First-principles data

HSE06 with spin–orbit coupling run on GaAs1−xSbx (x = 0.875)/InAs interface, strained to InAs (001) finished: conduction band offset ΔE_c (positive if lower in GaAs0.125Sb0.875) = -0.731 eV, valence band offset ΔE_v (positive if lower in InAs) = 0.543 eV, calculated band gap of GaAs0.125Sb0.875 = 0.487 eV, calculated band gap of InAs = 0.300 eV
HSE06 with spin–orbit coupling run on AlxGa1−xAs (x = 0.375)/GaAs interface, strained to GaAs (110) finished: conduction band offset ΔE_c (positive if lower in Al0.375Ga0.625As) = -0.294 eV, valence band offset ΔE_v (positive if lower in GaAs) = -0.212 eV, calculated band gap of Al0.375Ga0.625As = 1.811 eV, calculated band gap of GaAs = 1.304 eV